{"compound": "ordered GaSb0.5P0.5", "space_group": "P-4m2, no. 115", "method": "PBE0", "remark": "doubtful: it includes the strain energy of another functional's geometry", "energy of mixing from GaSb and GaP in the F-43m structure [meV/atom]": 74.88}